DFT results

r²SCAN gives the (0001) surface of Zr2NiAs2 (P63/mmc) (ending in half a plane of Zr over NiAs) a workfunction of 3.10 eV.

LDA gives a (110) slab of Ag3Cu7 (P4mm) (7.7 Å film) a workfunction of 4.86 eV.

r²SCAN gives a (31-2) slab of Mg2Ag5 (C2/c) a workfunction of 4.14 eV.

r²SCAN predicts that a (100) slab of Mg10Ir19B16 (I-43m) (terminated by half a plane of B over 2 B and 2 Ir) has a workfunction of 4.71 eV.

r²SCAN predicts that a (001) slab of La4Pd3Si (Pmm2) (terminated by La over Si) has a workfunction of 2.37 eV.

HSEsol predicts that a (010) slab of Zr2Ti3Ge4 (P21/c) (3.4 Å film) has a workfunction of 3.45 eV.

r²SCAN gives a (011) slab of BaPd4B (Pnma) (terminated by BaPd over PdB) a workfunction of 2.54 eV.

r²SCAN predicts that a (001) slab of NbRh (P4/mmm) (terminated by half a plane of Rh over Nb) has a workfunction of 4.26 eV.

r²SCAN predicts that a (010) slab of Y3Zn3Al2 (Cmcm) (terminated by 2 Y over 2 Zn) has a workfunction of 3.15 eV.

r²SCAN predicts that a (100) slab of ErNiSn (Pnma) (terminated by Er over NiSn) has a workfunction of 2.73 eV.

r²SCAN predicts that a (010) slab of AgPSe (Pnma) (terminated by half a plane of AgPSe over AgPSe) has a workfunction of 5.27 eV.

r²SCAN gives a (010) slab of GdNi (Cmcm) a workfunction of 2.71 eV.

r²SCAN predicts that a (001) slab of Y3Ru (Pnma) (terminated by 2 Y over Y) has a workfunction of 2.87 eV.

r²SCAN gives a (110) slab of MnAl10 (Fd-3m) (terminated by 3 Al (out of 5 Al) over MnAl) a workfunction of 4.30 eV.

r²SCAN gives the (101) surface of Y6Co2Ga (Immm) (ending in half a plane of Ga over YCo) a workfunction of 3.46 eV.

LDA+SOC gives a (100) slab of WFeIr2 (I4/mmm) (3.8 Å film) a workfunction of 5.29 eV.

r²SCAN+SOC predicts that a (110) slab of MgPd2Cu (Fm-3m) (10.7 Å film) has a workfunction of 4.29 eV.

HISS gives the (100) surface of Hf4RuRh3 (I4/mmm) (6.8 Å film) a workfunction of 4.24 eV.

r²SCAN gives a (0001) slab of NdMgPt (P-62m) (terminated by Mg3Pt2 over Nd3Pt) a workfunction of 3.52 eV.

r²SCAN gives a (110) slab of D8m W5Si3 (terminated by half a plane of Si over 2 W) a workfunction of 4.80 eV.

r²SCAN predicts that a (0001) slab of Ti2Sn (P63/mmc) (terminated by half a plane of Ti over TiSn) has a workfunction of 3.51 eV.

PBEsol gives a (110) slab of La3ZnIn2 (P4/mmm) (5.3 Å film) a workfunction of 2.96 eV.

r²SCAN gives a (001) slab of UIrSi3 (I4mm) (terminated by Ir over 2 Si) a workfunction of 4.48 eV.

r²SCAN predicts that the (101) surface of UTi3Tc4 (Pmmm) has a workfunction of 3.58 eV.